Crystal & Symmetry & Theory & Electron density of states mass [m_e] & Effective density of conduction states at 300 K [per cm³] & Distance to the next conduction band [eV] & Hole mass [m_e] & Hole density of states mass [m_e] & Effective density of valence states at 300 K [per cm³] \\
\hline
K$_{3}$NbO(PO$_{4}$)$_{2}$ & P2$_{1}$/c & DFT-r2SCAN & 9.7 & 7.6e+20 & 0.00 & 40 & 18 & 2e+21 \\